With Stillinger-Weber (force field), we obtain for Cd2Hg2SeTe3 (Cm) a volume of the conventional unit cell (16 atoms) of 515.7 Å³ and a volume per atom of 32.23 Å³. Calculations on MgCdPI (P3m1) with r2SCAN+D3(BJ) yield a volume of the conventional unit cell of 122.8 Å³ and a number of atoms in the cell of 4. With rev-vdW-DF2, we obtain for InGa3Te2S2 (Pm) a volume of the conventional unit cell (8 atoms) of 220.0 Å³. Calculations on CaNb2O4 (Pbcn) with DFT-r2SCAN yield a volume of the conventional unit cell (28 atoms) of 352.2 Å³.